Simulation summary

trigonal Am2O2Cl (P-3m1) by r2SCAN => ωp 1.03 eV, RMS Fermi velocity 0.79 ×10⁵ m/s, resistivity–mean free path product (ρλ) 41.1 ×10⁻¹⁶ Ω m², ħω_p,min 0.86 eV, max. plasma freq. 1.11 eV, resistivity–mean free path product along the best axis 39.9 ×10⁻¹⁶ Ω m²
rhombohedral ZnMgSe2 (R3m) by PBEsol => effective mass of electrons 0.12 m0
CsKLa2O4 (P-6m2) by PET-OMat-S+D3(BJ) (machine-learned potential) => lowest zone-center optical phonon frequency (negative if imaginary) 34.49 cm-1, lattice thermal conductivity (κxx + κyy + κzz)/3 at 300 K 3.830 W m-1 K-1, lattice thermal conductivity κ⊥ (normal to c) at 300 K 4.939 W m-1 K-1, lattice contribution to the c-axis thermal conductivity at 300 K 1.614 W m-1 K-1, average lattice thermal conductivity of the isotopically pure crystal at 300 K 3.838 W m-1 K-1
Cs2SiO2(OH)2 (P-1) by r2SCAN shifted to the HSE06 gap => n∞ 1.60, high-frequency dielectric constant 2.56, 589 nm refractive index 1.62, optical anisotropy Δn in the long-wavelength limit 0.032, birefringence at a wavelength of 589 nm 0.033, Abbe coefficient 60
hexagonal Sr3SbBO3 (P63/mmc), substitutional Te on the Sb site by r2SCAN with HSE06 band edges => number of unpaired spins in charge state +1 0.00, number of unpaired spins in charge state 0 1
tetragonal Ir2PuSi2 (P4/nmm), (1 0 0) slab, Ir2PuSi2-terminated, with Ir2PuSi2 beneath by r2SCAN => surface relaxation Δz of the outer Si atoms (relative to the slab center, outward positive) 0.10 Å, surface relaxation Δz of the outer Pu atoms (relative to the slab center, outward positive) -0.08 Å
monoclinic VFrTe2 (C2/c) by HSE06 => calculated min. direct gap 0.80 eV, calculated band gap in the presence of spin-orbit coupling 0.62 eV
Mg5Te4Se (P3m1) by r2SCAN+rVV10 => Psp 44.8 μC/cm2, upper limit of the energy barrier to polarisation reversal 98.8 meV atom⁻¹, upper bound to the double-well depth of the polar distortion 76.1 meV atom⁻¹, upper limit on the intrinsic ferroelectric switching field Esw 41.1 MV/cm, energy difference ΔE (non-polar reference minus polar structure) 76.1 meV atom⁻¹
orthorhombic Pd2CaBa (Amm2) by r2SCAN => unscreened Drude plasma frequency ħω_p 1.72 eV, unscreened plasma energy (minimum over polarisation directions) 1.26 eV, lowest plasmon excitation energy 6.31 eV, plasmonic quality factor −ε1/ε2 at 633 nm 0.04, solar absorptivity of the opaque material 50 %, luminous transmittance T_lum for a 10 nm thin film 38 %
Zr4In2BO (P-3m1) by r2SCAN => E_form -1.01 eV atom⁻¹
low-temperature Ir2LaSi2, (0 0 1) slab, same orientation, cut at a different position by r2SCAN => vacuum work function 2.27 eV
rhombohedral MoIn6O12 (R-3), Mo vacancy by r2SCAN with HSE06 band edges => full width at half maximum of the emission band at 300 K for hole capture at charge -2 0.56 eV